Computed values

monoclinic indium aluminum telluride (InAlTe$_3$) (Cc) was studied in r²SCAN+rVV10, where its effective hole mass along a direction tilted 2° from the c axis equals 0.37 m0, its hole effective mass along [010] equals 2.3 m0 and its valence-band hole effective mass at an angle of 2° to the reciprocal axis a* equals 7.2 m0. monoclinic calcium titanium nitride (Ca$_5$Ti$_2$N$_6$) (C2/c) was studied in r2SCAN, where its m$_h$* at 4° from [101] equals 2.0 m0, its hole effective mass along [010] equals 3.5 m0 and its m$_h$* at 9° from [10$\bar{1}$] equals 9.1 m0. Within r²SCAN+rVV10, triclinic C$_{17}$H$_{18}$O$_3$S (P$\bar{1}$) is found to have a m$_h$* at 6° from [1$\bar{1}$1] of 24 m0. triclinic C$_{12}$H$_7$Cl$_4$NO$_2$S (P$\bar{1}$) was studied in r²SCAN+rVV10, where its m$_h$* at 9° from [10$\bar{1}$] equals 18 m0. Within r²SCAN+rVV10, Rb2TcI4Cl2 (C2/m) is found to have a hole effective mass along [010] of 0.53 m0, a c-axis hole effective mass of 0.67 m0 and a hole effective mass along a* of 9.4 m0. Li2ScAlS4 (Imma, No. 74) was studied in r2SCAN, where its m*$_h$,a equals 0.49 m0, its c-axis hole effective mass equals 1.2 m0 and its hole effective mass along [010] equals 2.7 m0. CuPSe3 (P42/mnm) was studied in r2SCAN, where its m* of holes parallel to the (001) plane equals 1.1 m0 and its c-axis hole effective mass equals 6.2 m0. NaRaSb (P-62m) was studied in r²SCAN+rVV10, where its m* of holes parallel to the (001) plane equals 0.94 m0 and its c-axis hole effective mass equals 0.14 m0. monoclinic palladium tin selenide (PdSnSe$_3$) (C2/m) was studied in r²SCAN+rVV10, where its m$_h$* at 13° from [101] equals 0.64 m0, its m$_h$* at 14° from [10$\bar{1}$] equals 1.2 m0 and its hole effective mass along [010] equals 1.3 m0. Within r²SCAN+U, triclinic Fe(SeO$_4$)F (P$\bar{1}$) is found to have a m$_h$* at 18° from [1$\bar{1}$$\bar{1}$] of 2.5 m0, a m$_h$* at 12° from [110] of 4.7 m0 and a m$_h$* at 4° from [01$\bar{1}$] of 13 m0. Within r2SCAN, Ba2OF2 (P42/mcm) is found to have a m* of holes parallel to the (001) plane of 11 m0 and a c-axis hole effective mass of 5.5 m0. Within r²SCAN+rVV10, monoclinic C$_6$H$_{12}$ClCuNO$_5$ (Cc) is found to have a c-axis hole effective mass of 12 m0 and a hole effective mass along [010] of 25 m0. CsCrH4 (C2/m) was studied in r2SCAN, where its c-axis hole effective mass equals 1.7 m0 and its hole effective mass along a* equals 20 m0. Within r2SCAN, double perovskite Sr$_2$YRuO$_6$ is found to have a hole effective mass along [010] of 2.1 m0 and a m*$_h$,a of 2.5 m0. tetragonal silver indium gallium selenide (Ag$_3$InGa$_2$Se$_6$) (I$\bar{4}$) was studied in r²SCAN+rVV10, where its m* of holes parallel to the (001) plane equals 0.90 m0 and its c-axis hole effective mass equals 0.40 m0. monoclinic uranium tin chloride (USn$_2$Cl$_8$) (C2/m) was studied in r²SCAN+rVV10, where its hole effective mass along [010] equals 3.0 m0. monoclinic aluminum molybdenum oxide (AlMoO$_3$) (P2$_1$/m) was studied in r²SCAN+U, where its hole effective mass along [010] equals 2.1 m0 and its m*$_h$,a equals 6.1 m0. orthorhombic SnGe$_3$Se$_4$ (Pmn2$_1$) was studied in r²SCAN+rVV10, where its hole effective mass along [010] equals 0.35 m0, its m*$_h$,a equals 0.72 m0 and its c-axis hole effective mass equals 0.99 m0. Within r²SCAN+rVV10, Tl3Bi3NpSe8 (R-3m) is found to have a m* of holes parallel to the (001) plane of 0.40 m0 and a c-axis hole effective mass of 0.67 m0. Within r²SCAN+rVV10, rhombohedral RaTl$_2$Po$_2$ (R$\bar{3}$m) is found to have a m* of holes parallel to the (001) plane of 0.33 m0 and a c-axis hole effective mass of 0.99 m0. Within r²SCAN+rVV10, hexagonal molybdenum telluride (MoTe$_2$) (P$\bar{6}$m2) is found to have a m* of holes parallel to the (001) plane of 0.76 m0 and a c-axis hole effective mass of 5.6 m0. tetragonal francium rubidium tantalum telluride (FrRb$_2$TaTe$_4$) (I$\bar{4}$2m) was studied in r²SCAN+rVV10, where its m* of holes parallel to the (001) plane equals 1.1 m0 and its c-axis hole effective mass equals 1.0 m0. Within r²SCAN+U, BiCrF5 (C2/c) is found to have a hole effective mass along [010] of 6.5 m0, a valence-band hole effective mass at an angle of 6° to the reciprocal axis a* of 19 m0 and an effective hole mass along a direction tilted 6° from the c axis of 27 m0. trigonal cadmium manganese bromide (CdMn$_2$Br$_6$) (P$\bar{3}$1m) was studied in r²SCAN+U+rVV10, where its m* of holes parallel to the (001) plane equals 2.4 m0.